Simulation summary

CaV(CO3)2 [R-3], at 300 K by r2SCAN+U => frequency below which phonons contribute 50% of κL in 100 nm grains 103 cm⁻¹, frequency below which phonons contribute 90% of κL in 100 nm grains 224 cm⁻¹
In2Se3 [Imm2], at 600 K by r2SCAN+rVV10 => frequency below which phonons contribute 50% of κL in 100 nm grains 40 cm⁻¹, frequency below which phonons contribute 90% of κL in 100 nm grains 86 cm⁻¹
scheelite-type holmium orthovanadate, temp. 300 K by DFT (r2SCAN) => frequency below which phonons contribute 50% of κL in 100 nm grains 83 cm⁻¹, frequency below which phonons contribute 90% of κL in 100 nm grains 296 cm⁻¹
melilite-type Ba₂CoSi₂O₇, temp. 600 K by r2SCAN+U => frequency below which phonons contribute 50% of κL in 100 nm grains 48 cm⁻¹, frequency below which phonons contribute 90% of κL in 100 nm grains 254 cm⁻¹
Ba₃GaN₃ [P6₃/m], temp. 600 K by DFT (r2SCAN) => frequency below which phonons contribute 50% of κL in 100 nm grains 44 cm⁻¹, frequency below which phonons contribute 90% of κL in 100 nm grains 215 cm⁻¹
Ba₄BiSbO [I4mm], temp. 300 K by r2SCAN+rVV10 => frequency below which phonons contribute 50% of κL in 100 nm grains 41 cm⁻¹, frequency below which phonons contribute 90% of κL in 100 nm grains 131 cm⁻¹
FePO₄·H₂O [C2/c], temp. 300 K by r2SCAN+U => frequency below which phonons contribute 50% of κL in 100 nm grains 92 cm⁻¹, frequency below which phonons contribute 90% of κL in 100 nm grains 261 cm⁻¹
TiSn₂O₆ [P4₂/mnm], temp. 600 K by DFT (r2SCAN) => frequency below which phonons contribute 50% of κL in 100 nm grains 103 cm⁻¹, frequency below which phonons contribute 90% of κL in 100 nm grains 275 cm⁻¹
ordered Cd₀.₈Zn₀.₂S [R3m], temp. 300 K by DFT (r2SCAN) => frequency below which phonons contribute 50% of κL in 100 nm grains 48 cm⁻¹, frequency below which phonons contribute 90% of κL in 100 nm grains 107 cm⁻¹
Ca₇SnN₆ [Ibam], temp. 300 K by DFT (r2SCAN) => frequency below which phonons contribute 50% of κL in 100 nm grains 72 cm⁻¹, frequency below which phonons contribute 90% of κL in 100 nm grains 246 cm⁻¹
Bi₃Ga₅O₁₂ [Ia-3d], temp. 300 K by DFT (r2SCAN) => frequency below which phonons contribute 50% of κL in 100 nm grains 60 cm⁻¹, frequency below which phonons contribute 90% of κL in 100 nm grains 265 cm⁻¹
CrVO₃ [R-3], temp. 600 K by r2SCAN+U => frequency below which phonons contribute 50% of κL in 100 nm grains 154 cm⁻¹, frequency below which phonons contribute 90% of κL in 100 nm grains 305 cm⁻¹
gamma-calcium sulphate [P6₂22], temp. 300 K by DFT (r2SCAN) => frequency below which phonons contribute 50% of κL in 100 nm grains 64 cm⁻¹, frequency below which phonons contribute 90% of κL in 100 nm grains 192 cm⁻¹
CaAl₂SiN₄ [Pmn2₁], temp. 600 K by DFT (r2SCAN) => frequency below which phonons contribute 50% of κL in 100 nm grains 134 cm⁻¹, frequency below which phonons contribute 90% of κL in 100 nm grains 398 cm⁻¹
GaSiPS [P3m1], at 300 K by r2SCAN+rVV10 => frequency below which phonons contribute 50% of κL in 100 nm grains 101 cm⁻¹, frequency below which phonons contribute 90% of κL in 100 nm grains 189 cm⁻¹
KMnSb [P4/nmm], temp. 300 K by r2SCAN+rVV10 => frequency below which phonons contribute 50% of κL in 100 nm grains 54 cm⁻¹, frequency below which phonons contribute 90% of κL in 100 nm grains 117 cm⁻¹